VMo2Cr [P4/nmm] by r2SCAN -> mean atomic volume 14.5 A^3/atom
calcium yttrium niobium oxide Ca₂YNbO₆ [#14] by r2SCAN -> mean atomic volume 13.1 A^3/atom
RuTeS [P21/c] by r2SCAN+rVV10 -> mean atomic volume 19.0 A^3/atom
Ta4CoSi [I422] by PET-OMat-S (machine-learned potential) -> mean atomic volume 15.9 A^3/atom
Ca2Ag6In [P-3m1] by r2SCAN -> mean atomic volume 21.7 A^3/atom
C5 Ge2 Sn1 [#160] by GFN1-xTB (tight binding) -> mean atomic volume 11.2 A^3/atom
sodium zinc bromide Na₆ZnBr₈ [#225] by r2SCAN+rVV10 -> mean atomic volume 26.6 A^3/atom
C₄H₁₀F₄PbS₂ [#14] by HSE06+D3 -> mean atomic volume 10.9 A^3/atom
ThAu4 [C2/m] by r2SCAN -> mean atomic volume 21.0 A^3/atom
potassium copper palladium bromide KCu₂PdBr₈ [#2] by r2SCAN+rVV10 -> mean atomic volume 29.1 A^3/atom
beta-O [#166], at 1.5 GPa by LDA (remark: doubtful: the pseudopotential, basis or grid may have caused an error) -> mean atomic volume 13.2 A^3/atom
sodalite-type Sr₄Al₆O₁₂Se by r2SCAN -> mean atomic volume 17.6 A^3/atom